First-principles data

CdThSe3 in Cmcm, No. 63 / HSE06 / calculated least direct gap 1.71 eV
Na2SrTa2O7 in I4/mmm / r²SCANh / calculated least direct gap 3.89 eV / density 6.35 g/cm³ / energy above competing phases 16 meV/atom
Mg2HF3 in C2/m, No. 12 / HSE06 / calculated least direct gap 6.34 eV / density 2.20 g/cm³ / energy above competing phases 46 meV/atom
rock-salt cobalt monoxide / r²SCAN+U / calculated least direct gap 3.13 eV
glaserite-type K3LuV2O8 / HSE06 / calculated least direct gap 5.11 eV
NaBeBP2 in I-4m2 / HSE06 / calculated least direct gap 1.06 eV
Cs2Zn2W3O12 in R3, No. 146 / HSE06 / calculated least direct gap 5.80 eV
K2CoTe2 in Ibam, No. 72 / HSE06 / calculated least direct gap 2.92 eV
(NF4)(BrF4) in I-4, No. 82 / HSE06 / calculated least direct gap 4.64 eV
Na2ZnBr4 in Pmn21, No. 31 / r²SCAN+rVV10 / calculated least direct gap 4.13 eV
YCuW2O8 in P2/c, No. 13 / HSE06 / calculated least direct gap 2.62 eV / calculated band gap with spin-orbit coupling 2.42 eV / density 7.21 g/cm³ / energy above competing phases 48 meV/atom
gamma-lanthanum metaborate / HSE06 / calculated least direct gap 7.36 eV / density 4.98 g/cm³ [expt.: LaB3O6 (monoclinic, C2/c): density 4.18 g/cm³ (single crystal)]